DFT results

| Formula | Space group | Functional | Result |
|---|---|---|---|
| Ti5NbSn2 intermetallic | #139 | DFT-r2SCAN | unscreened Drude plasma energy 2.81 eV; minimum Drude plasma frequency over polarization directions 2.60 eV; energy of the lowest plasmon mode 17.24 eV; LSPR quality factor −ε′/ε″ (λ = 633 nm) 0.08; αs (opaque sample) 42 %; VLT (10 nm film) 24 % |
| Co3B7O13Br | #22 | r²SCAN+U shifted to the HSE06 gap | direct-transition absorption onset at α = 1 × 10⁴ cm⁻¹ 4.90 eV; theoretical offset of the absorption onset above the band gap 0.07 eV; direct-transition absorption onset at α = 10 × 10⁴ cm⁻¹ 5.24 eV; linear absorption coefficient (direct transitions, 589 nm) 0.00 per μm; ideal PCE at 0.5 μm absorber thickness (direct transitions only) 0.0 % |
| Mn2RuRh intermetallic | #123 | r²SCAN+SOC | magnetocrystalline anisotropy energy per unit volume 1.41 MJ/m³; magnetocrystalline anisotropy energy 0.24 meV per magnetic atom; anisotropy field 2.3 T; hardness parameter κ 0.86; upper limit of the energy product 472 kJ/m³; net spin magnetization 1.54 T |
| NbNiGe | I4/mmm | DFT-r2SCAN | mean atomic volume 14.3 Å^3/atom |